Calculated properties

| compound | method | interface separation energy [J m-2] | shortest interatomic distance across the interface [Å] |
|---|---|---|---|
| Fm-3m Au(111) on Pbcn W2C(010) | r2SCAN+rVV10 | 3.35 | 2.23 |